{"formula": "Zr3O7 (zirconium oxide)", "sg": "C2/m, monoclinic", "xc": "r²SCAN+rVV10", "volume of the conventional unit cell (80 atoms) [Å³]": 950.4, "volume per atom [Å³]": 11.88}
{"formula": "niobium oxide phosphate", "sg": "C2221, orthorhombic", "xc": "r²SCANh", "volume of the conventional unit cell (Z = 8) [Å³]": 618.2}
{"formula": "3R-calcium disilicide", "sg": "R-3m, rhombohedral", "xc": "optB88-vdW", "volume of the conventional unit cell (hexagonal axes) [Å³]": 203.9, "number of atoms in the cell": 9, "volume per atom [Å³]": 22.65}
{"formula": "CsRbLiAlH6", "sg": "P3m1, trigonal", "xc": "PET-MAD-S 1.6 (machine-learned potential)", "volume of the conventional unit cell [Å³]": 155.2, "number of formula units Z": 1}